Calculated properties

Compound & Symmetry & Case & Functional & Remark & Result \\
\hline
monoclinic ZrO$_2$ & - & Cr diffusing interstitially, q = +3, unpaired electrons: 3 & DFT (r2SCAN) & this method missed its lab check & migration energy along the [1 0 1] direction 2.28 eV \\
Ge2 Pt1 Se2 Te2 & C2/m & electron carriers & r2SCAN with spin–orbit coupling & The undoped crystal's own electrons and holes change the coefficient by 10 μV/K or more up to 10¹⁸ per cm³ at 300 K, up to 10¹⁹ at 600 K and up to 10²⁰ at 900 K, and the second set's often at heavier doping and lower temperature too. Those values hang on the gap, and on giving electrons and holes the same relaxation time. r2SCAN usually makes a gap too narrow. HSE06 gives these bands a gap of 0.40 eV & S at carrier concentration 1e+18 cm⁻³ and T = 600 K -62 μV/K; S at carrier concentration 1e+19 cm⁻³ and T = 600 K -177 μV/K; S at carrier concentration 1e+20 cm⁻³ and T = 600 K -189 μV/K; S at carrier concentration 1e+21 cm⁻³ and T = 600 K -87 μV/K \\
Ag2 Ge1 Mg1 Se4 & I-4 & - & r2SCAN+rVV10 & - & dν/dP of the highest-wavenumber mode 9.3 cm-1/GPa; −d ln ω$_{max}$/d ln V 1.77; minimum mode Grüneisen parameter for frequencies at or above 50 cm-1 -0.6; modulus of volume elasticity 55 GPa \\
Cr3 Si4(112) surface & I4/mmm & nonmagnetic calculation & DFT (r2SCAN) & - & surface energy γ 2.24 J/m² \\
Bi2 O6 Te1 & Cmce & at 3 GPa & hybrid DFT (HSE06) & - & computed band gap 2.86 eV \\
Eu2HoTaO6 & P21/c & - & r2SCAN and HSE06 & - & ε(0) 23.9 \\
Bi1 S6 Sc3 & P2$_1$/m & - & r2SCAN with spin–orbit coupling & - & Seebeck coefficient S (undoped, DOS scattering, 900 K) 577 μV/K \\
Ag2 Cl3 Rb1 & Immm & - & SevenNet-l3i5 (machine-learned potential) & - & average volume per atom 27.9 A^3/atom \\